DFT (r2SCAN) gives Si on Hf's site next to Ta on Hf's site in HfO2 (Pca21) a binding energy (positive if they attract) (Si_Hf(+1) + Ta_Hf(+1) → Si_Hf–Ta_Hf(+2)) of 0.20 eV, a binding energy (positive if they attract) (Si_Hf(0) + Ta_Hf(+1) → Si_Hf–Ta_Hf(+1)) of 0.34 eV, a binding energy (positive if they attract) (Si_Hf(-1) + Ta_Hf(0) → Si_Hf–Ta_Hf(-1)) of 0.33 eV and a binding energy (positive if they attract) (Si_Hf(-2) + Ta_Hf(0) → Si_Hf–Ta_Hf(-2)) of 0.29 eV.
DFT (r2SCAN) predicts that O-site N paired with O-site C in β-gallium sesquioxide (remark: the host may rearrange around C_O(+2)) has a binding energy (positive if they attract) (C_O(+2) + N_O(-1) → C_O–N_O(+1)) of 2.77 eV.